Calculated properties

Crystal & Method & Remark & Electronic permittivity of the film along the normal \\
\hline
HfO$_{2}$(010) (Pbca)/hexagonal Ru(10$\bar{1}$1) interface & r2SCAN+rVV10 & this method missed its lab check & 4.88 \\